Computed values

| Formula | Symmetry | Method | Volume of the unit cell [Å³] | Number of formula units Z | Volume per atom [Å³] |
|---|---|---|---|---|---|
| InGa<sub>2</sub>AlSb<sub>2</sub>As<sub>2</sub> | Cm | r2SCAN+SOC | 435.2 | 2 | 27.20 |